Calculated properties

compound & functional & result \\
\hline
TaN(100) (Fm$\bar{3}$m) with a TaMoN(001) (P4/nmm) overlayer, fit 2 & r2SCAN+rVV10 & interface separation energy 1.65 J/m²; shortest interatomic distance across the interface 2.02 Å; V$_{CPD}$ -0.400 eV \\
F-43m TiCoSb(110) on Fd-3m Ge(110), fit 3 & r2SCAN+rVV10 & interface separation energy 2.48 J/m²; shortest interatomic distance across the interface 2.35 Å; dipole-induced potential shift at the interface -0.362 eV \\